Simulation summary

RPBE run on Cd5Mg (P-62m, no. 189) (remark: doubtful: it relaxed to a cell whose proportions differ from the given one's by over 8%) finished: volume of the conventional unit cell (6 atoms) = 133.6 Å³
DFT-PBE run on Au4Li (I4/m, no. 87) finished: volume of the conventional unit cell = 171.9 Å³, number of formula units Z = 2, volume per atom = 17.19 Å³
r2SCAN+rVV10 run on Ga3IrTeS2 (Cm) finished: volume of the conventional unit cell = 278.3 Å³, number of formula units Z = 2, volume per atom = 19.88 Å³
DFT-r2SCAN run on Ni4Si4Zr3 (Immm, no. 71) finished: volume of the conventional unit cell = 311.3 Å³, number of formula units Z = 2
DFT-r2SCAN run on CrMnTa (Imma, no. 74) finished: volume of the conventional unit cell = 163.6 Å³, number of atoms in the cell = 12, volume per atom = 13.63 Å³
DFT-r2SCAN run on N3OS2Sc6 (C2/m, no. 12) finished: volume of the conventional unit cell (Z = 2) = 320.1 Å³
DFT-r2SCAN run on rocksalt PbTe (Fm-3m, no. 225) finished: volume of the conventional unit cell = 277.7 Å³, number of formula units Z = 4
DFT-PBEsol run on HgSiTe4Tl2 (I-42m, no. 121) finished: volume of the conventional unit cell = 484.8 Å³, number of atoms in the cell = 16, volume per atom = 30.30 Å³